Simulation summary

Q: What does DFT-PBEsol give for rock-salt TiC (space group Fm-3m)?
A: The cell volume (8 atoms) is 79.21 Å³.

Task: estimate the DFT-r2SCAN result for BaMgZn2 (space group Pnma).
Answer: cell volume 430.1 Å³ and number of atoms in the cell 16

Task: estimate the PET-MAD-S 1.6 (machine-learned potential) result for VPd2Cu (space group Cmmm).
Answer: cell volume (Z = 2) 109.5 Å³

Q: What does LAK give for FeBiTe (space group P21/c)?
A: The cell volume is 279.1 Å³, the number of atoms in the cell is 12 and the volume per atom is 23.26 Å³.

Q: What does rev-vdW-DF2 give for PbO (space group P63mc)?
A: The cell volume is 172.4 Å³, the number of atoms in the cell is 8 and the volume per atom is 21.55 Å³.

Q: What does DFT-r2SCAN give for CsKCo2O4 (space group P1)?
A: The cell volume is 132.7 Å³ and the number of formula units Z is 1.

Q: What does DFT-HSE06 give for PbHg2ZnSe4 (space group Pm)?
A: The cell volume is 234.4 Å³ and the number of atoms in the cell is 8.

Q: What does DFT-r2SCAN give for TiTaPtAl3 (space group Amm2)?
A: The cell volume is 187.1 Å³, the number of formula units Z is 2 and the volume per atom is 15.59 Å³.

Task: estimate the DFT (LDA) result for Ga2PAs (space group R3m).
Answer: cell volume (hexagonal axes) 498.3 Å³ and number of formula units Z 6

Task: estimate the DFT-PBE result for TiWIr3Ni3 (space group Pmm2).
Answer: cell volume 107.1 Å³ and number of formula units Z 1

Q: What does rVV10+U give for CuTlO2 (space group R-3m)?
A: The cell volume (hexagonal axes, Z = 3) is 193.1 Å³.

Q: What does PET-OMat-S (machine-learned potential) give for HgSnF6 (space group R-3)?
A: The cell volume (hexagonal axes) is 406.2 Å³, the number of formula units Z is 3 and the volume per atom is 16.93 Å³.